compound & symmetry & theory & result \\
\hline
Ni$_2$In$_3$ & #164 & MACE-MPA-0 (machine-learned potential) & cell volume V (Z = 1) 91.33 Å³ \\
UTaO$_5$ & #17 & r2SCAN+rVV10 & cell volume V (Z = 2) 195.4 Å³ \\